| crystal | symmetry | theory | theoretical largest energy gap near the Fermi level [eV] | theoretical energy separation between the highest filled and lowest empty states [eV] |
|---|---|---|---|---|
| Cd5Zn2Se3Te4 | P1 | HSE06 hybrid DFT | 1.549 | 1.549 |